Within PBEsol+D3, ordered Ga0.25Al0.75P0.75As0.25 (space group P3m1) is found to have a computed electronic band gap of 1.41 eV. Ga2Ag2Y (space group P4/nmm) was studied in r2SCAN, where its main component Vzz of the EFG tensor at Y equals 3.88 ×10²¹ V/m² and its yttrium electric field gradient (EFG) asymmetry parameter equals 0.00. Within HSE06 with spin–orbit coupling, hole carriers in defect chalcopyrite zinc aluminum selenide is found to have a peak thermoelectric power factor per relaxation time at room temperature of 15 ×10¹⁰ W/(m K² s), a peak thermoelectric power factor per relaxation time at 600 K of 40 ×10¹⁰ W/(m K² s) and a peak thermoelectric power factor per relaxation time at 900 K of 55 ×10¹⁰ W/(m K² s). Within r²SCAN+rVV10 shifted to the HSE06 gap, lanthanum(III) selenide (La2Se3) (space group R-3c) is found to have a threshold energy for direct absorption of 1 per micrometer of 3.22 eV, a computed offset of the absorption onset above the band gap of 0.11 eV, a threshold energy for direct absorption of 10 per micrometer of 3.34 eV, a direct optical absorption coefficient α at λ = 589 nm of 0.00 per μm and a limiting efficiency of a 0.5-micrometre-thick solar cell based on the direct absorption spectrum of 2.6 %. Within r²SCAN+U, vanadium(IV) carbonate (V(CO3)2) (space group C2/c) is found to have a m*h,b of 1.8 m_e, a hole effective mass along [100] of 2.4 m_e and an effective hole mass along the ab-plane normal of 28 m_e. Within r2SCAN, Ru3WTa6 (space group P2_1/m) is found to have a volume of 16.3 Å3/atom. C8H11FeO5 (space group P2_1/m) was studied in r²SCAN+rVV10, where its electron density-of-states effective mass equals 29 m_e, its Nc at room temperature equals 4e+21 per cm³, its separation between the lowest conduction band and the next one of the same spin equals 0.04 eV, its hole effective mass mh* equals 3.2 m_e, its in-plane hole effective mass equals 2.1 m_e and its valence band DOS mass equals 6.6 m_e. Zn5Au5La2 (space group Pmmm) was studied in r2SCAN, where its colour parameter L* equals 85, its CIELAB a* equals -3, its CIELAB b* (+ yellow, − blue) equals 14 and its chroma C* equals 14. MoNi2Pt5 (space group Pbam) was studied in r2SCAN, where its net spin moment equals 0.00 Bohr magnetons per atom. B2 IrSc (space group Pm-3m) was studied in PBEsol with spin–orbit coupling, where its ρ(300 K) equals 5.0 μΩ·cm. amorphous As50S50 was studied in r²SCAN+rVV10 (remark: a learned potential made the glass; this method failed its lab check; its conductivities tend to be low), where its harmonic Allen-Feldman heat conductivity at room temperature equals 0.176 W m-1 K-1 and its 300 K thermal diffusivity equals 0.122 mm²/s. Within r2SCAN, RuNi2V (space group I-4m2) is found to have a volume magnetization μ0M of 0.19 T and a spin polarisation at the Fermi level of -54 %. Within r²SCAN+rVV10, Ru2I5Br (space group Amm2) is found to have a Re(ε) at 633 nm of 9.4 and an optical dielectric constant (imaginary part, 633 nm) of 5.9. Ag2TiV2S6 (space group C2/m) was studied in r2SCAN, where its site-averaged V spin moment (incl. induced contributions) equals 2 μ_B. lithium pyrophosphate (Li4P2O7) (space group P-1) was studied in r2SCAN, where its rms vibrational amplitude of O in the a direction at 298 K equals 0.100 angstrom, its root mean square displacement (RMSD) of O along the crystallographic b axis at 298 K equals 0.105 angstrom and its rms thermal displacement of O atoms parallel to c at 298 K equals 0.095 angstrom. BiTaNa2O6 (space group Fm-3m) was studied in DSH, where its computed lowest direct bandgap equals 3.438 eV. Ti3V2W(PO4)6 (space group R3) was studied in r²SCAN+U and HSE06 (remark: signs depend on the cell's orientation), where its d11 equals 0.4 pC/N, its d14 equals 0.8 pC/N, its d15 equals 0.4 pC/N, its d22 equals 0.0 pC/N, its d31 equals -0.2 pC/N and its d33 equals 0.8 pC/N. GaCr (space group R-3m) was studied in r2SCAN, where its log-log slope of magnetic moment versus volume equals 1.06 and its bulk modulus (K) equals 88.6 GPa. Within r2SCAN, Mg3SeS2 (space group Cc) is found to have a frequency of the strongest IR mode of 326 cm-1, an integrated molar absorption coefficient of the strongest IR band of 421 km/mol, a total infrared absorption intensity of 2112 km/mol and a highest polar LO phonon frequency of 411 cm-1. Within HSE06, Sn3Rh9Y3P2 (space group P-62m) is found to have a computed electronic band gap of 0.00 eV. Within r2SCAN, SrZr3O4F6 (space group Fm-3m) is found to have an electron density-of-states effective mass of 23 m_e, a Nc at room temperature of 2.7e+21 per cm³, an energy of the next conduction band above the lowest one of 0.02 eV, a valence band DOS mass of 27 m_e, a hole effective density of states (Nv) at room temperature of 3.5e+21 per cm³ and a VB1–VB2 splitting of 0.39 eV. Within r²SCAN+rVV10 shifted to the HSE06 gap, ZnCuAgSiTe4 (space group I-4) is found to have a RI at 589 nm (polarization ⊥ c) of 3.14 and a RI at 589 nm (along c) of 3.75. Y2Cu3Sn6 (space group I4mm) was studied in r2SCAN, where its density equals 7.28 g/cc. Zn2PdCaSi (space group Imm2) was studied in r2SCAN, where its ε2 at 0.5 eV excluding the intraband (Drude) term equals 49, its ε2 at 0.75 eV excluding the intraband (Drude) term equals 25, its ε2 at 1 eV excluding the intraband (Drude) term equals 25, its ε2 at 1.25 eV excluding the intraband (Drude) term equals 20, its ε2 at 1.5 eV excluding the intraband (Drude) term equals 19 and its ε2 at 2 eV excluding the intraband (Drude) term equals 12.